DFT results

Within r2SCAN meta-GGA, Co2S3 (space group R-3) is found to have a hull distance of 55 meV/atom, a cohesion energy of 4.12 eV/atom, an electronic DOS g(E_F) of 0.38 per eV per atom, a Sommerfeld parameter γ from the bare DOS at E_F of 4.50 mJ/(mol K²) and a theoretical density of 4.79 g cm⁻³. In the lab, Co2S3 (Fd-3m) shows a density of 4.897 g/cm³.
Within r2SCAN meta-GGA, Zr2TiNi2Pd2As4 (space group Pm) is found to have a hull distance of 35 meV/atom, a cohesion energy of 4.93 eV/atom, an electronic DOS g(E_F) of 0.17 per eV per atom, a Sommerfeld parameter γ from the bare DOS at E_F of 4.3 mJ/(mol K²) and a theoretical density of 7.72 g cm⁻³.